First-principles data

Within r2SCAN, α-NaFeO2-type SrHfN2 is found to have a r.m.s. amplitude of thermal vibration of Sr along the c-axis at T = 298 K of 0.069 Å, a u_rms,⊥c(Sr, 298 K) of 0.067 Å, a r.m.s. amplitude of thermal vibration of Hf along the c-axis at T = 298 K of 0.058 Å, a u_rms,⊥c(Hf, 298 K) of 0.068 Å, a r.m.s. amplitude of thermal vibration of N along the c-axis at T = 298 K of 0.066 Å and a u_rms,⊥c(N, 298 K) of 0.069 Å.

nickel orthoborate (Pnnm, #58) was studied in r2SCAN+U, where its u_rms(Ni) along a at 298 K equals 0.065 Å, its Ni rms displacement from equilibrium along b, ⟨u_b²⟩^(1/2), at 298 K equals 0.066 Å, its r.m.s. amplitude of thermal vibration of Ni along the c-axis at T = 298 K equals 0.065 Å, its u_rms(B) along a at 298 K equals 0.061 Å, its B rms displacement from equilibrium along b, ⟨u_b²⟩^(1/2), at 298 K equals 0.069 Å and its r.m.s. amplitude of thermal vibration of B along the c-axis at T = 298 K equals 0.067 Å.

F4 O1 V2 (C2/c, #15) was studied in r2SCAN+U, where its u_rms(F) along a at 298 K equals 0.105 Å, its F rms displacement from equilibrium along b, ⟨u_b²⟩^(1/2), at 298 K equals 0.097 Å and its r.m.s. amplitude of thermal vibration of F along the c-axis at T = 298 K equals 0.093 Å.

Within r2SCAN, Bi1 O4 Te1 (C2, #5) is found to have a u_rms(O) along a at 298 K of 0.098 Å, an O rms displacement from equilibrium along b, ⟨u_b²⟩^(1/2), at 298 K of 0.092 Å and a r.m.s. amplitude of thermal vibration of O along the c-axis at T = 298 K of 0.099 Å.

Within r2SCAN+rVV10, S1 Se2 Sr6 Te3 (C2/m, #12) is found to have a u_rms(Sr) along a at 298 K of 0.102 Å, a Sr rms displacement from equilibrium along b, ⟨u_b²⟩^(1/2), at 298 K of 0.101 Å, a r.m.s. amplitude of thermal vibration of Sr along the c-axis at T = 298 K of 0.102 Å, a u_rms(Te) along a at 298 K of 0.098 Å, a Te rms displacement from equilibrium along b, ⟨u_b²⟩^(1/2), at 298 K of 0.100 Å and a r.m.s. amplitude of thermal vibration of Te along the c-axis at T = 298 K of 0.098 Å.

Within r2SCAN, stannite CuZn2InSe4 is found to have a r.m.s. amplitude of thermal vibration of Se along the c-axis at T = 298 K of 0.100 Å and a u_rms,⊥c(Se, 298 K) of 0.100 Å.

Within r2SCAN, Mg1 O6 Pt1 Te1 (P42nm, #102) is found to have a r.m.s. amplitude of thermal vibration of O along the c-axis at T = 298 K of 0.060 Å and a u_rms,⊥c(O, 298 K) of 0.080 Å.

Within r2SCAN, Ba2 F2 O9 Ti4 (C2/m, #12) is found to have a u_rms(Ba) along a at 298 K of 0.088 Å, a Ba rms displacement from equilibrium along b, ⟨u_b²⟩^(1/2), at 298 K of 0.070 Å, a r.m.s. amplitude of thermal vibration of Ba along the c-axis at T = 298 K of 0.091 Å, a u_rms(Ti) along a at 298 K of 0.066 Å, a Ti rms displacement from equilibrium along b, ⟨u_b²⟩^(1/2), at 298 K of 0.071 Å and a r.m.s. amplitude of thermal vibration of Ti along the c-axis at T = 298 K of 0.067 Å.

Br4 K1 Tl1 (Pnna, #52) was studied in r2SCAN+rVV10, where its u_rms(Br) along a at 298 K equals 0.206 Å, its Br rms displacement from equilibrium along b, ⟨u_b²⟩^(1/2), at 298 K equals 0.223 Å and its r.m.s. amplitude of thermal vibration of Br along the c-axis at T = 298 K equals 0.218 Å.

wolframite-type scandium tantalate (P2/c, #13) was studied in r2SCAN, where its u_rms(O) along a at 298 K equals 0.075 Å, its O rms displacement from equilibrium along b, ⟨u_b²⟩^(1/2), at 298 K equals 0.076 Å and its r.m.s. amplitude of thermal vibration of O along the c-axis at T = 298 K equals 0.074 Å.

beta-sodium bisulfate was studied in r2SCAN, where its u_rms(S) along a at 298 K equals 0.111 Å, its S rms displacement from equilibrium along b, ⟨u_b²⟩^(1/2), at 298 K equals 0.113 Å, its r.m.s. amplitude of thermal vibration of S along the c-axis at T = 298 K equals 0.111 Å, its u_rms(O) along a at 298 K equals 0.143 Å, its O rms displacement from equilibrium along b, ⟨u_b²⟩^(1/2), at 298 K equals 0.140 Å and its r.m.s. amplitude of thermal vibration of O along the c-axis at T = 298 K equals 0.142 Å.

Ba3 Na1 O6 Pa1 (R-3c, #167) was studied in r2SCAN, where its r.m.s. amplitude of thermal vibration of O along the c-axis at T = 298 K equals 0.108 Å and its u_rms,⊥c(O, 298 K) equals 0.118 Å.

Within r2SCAN+U+rVV10, Al2 Cl8 Ti1 (C2/c, #15) is found to have a u_rms(Al) along a at 298 K of 0.149 Å, an Al rms displacement from equilibrium along b, ⟨u_b²⟩^(1/2), at 298 K of 0.163 Å, a r.m.s. amplitude of thermal vibration of Al along the c-axis at T = 298 K of 0.130 Å, a u_rms(Ti) along a at 298 K of 0.159 Å, a Ti rms displacement from equilibrium along b, ⟨u_b²⟩^(1/2), at 298 K of 0.154 Å and a r.m.s. amplitude of thermal vibration of Ti along the c-axis at T = 298 K of 0.123 Å.

Mg2 Mn1 N2 (C2/m, #12) was studied in r2SCAN, where its u_rms(Mg) along a at 298 K equals 0.078 Å, its Mg rms displacement from equilibrium along b, ⟨u_b²⟩^(1/2), at 298 K equals 0.068 Å, its r.m.s. amplitude of thermal vibration of Mg along the c-axis at T = 298 K equals 0.082 Å, its u_rms(Mn) along a at 298 K equals 0.078 Å, its Mn rms displacement from equilibrium along b, ⟨u_b²⟩^(1/2), at 298 K equals 0.081 Å and its r.m.s. amplitude of thermal vibration of Mn along the c-axis at T = 298 K equals 0.074 Å.

Mg14 Mn1 Ni1 O16 (P4/mmm, #123) was studied in r2SCAN+U, where its r.m.s. amplitude of thermal vibration of O along the c-axis at T = 298 K equals 0.064 Å and its u_rms,⊥c(O, 298 K) equals 0.064 Å.

Within r2SCAN, Ir1 Na3 O4 (Cmmm, #65) is found to have a u_rms(Na) along a at 298 K of 0.099 Å, a Na rms displacement from equilibrium along b, ⟨u_b²⟩^(1/2), at 298 K of 0.126 Å, a r.m.s. amplitude of thermal vibration of Na along the c-axis at T = 298 K of 0.096 Å, a u_rms(Ir) along a at 298 K of 0.063 Å, an Ir rms displacement from equilibrium along b, ⟨u_b²⟩^(1/2), at 298 K of 0.062 Å and a r.m.s. amplitude of thermal vibration of Ir along the c-axis at T = 298 K of 0.051 Å.